Computed values

Task: estimate the DFT-r2SCAN result for Bi2 Nb1 Ti5 (No. 115).
Answer: width of the magnon spectrum 333 meV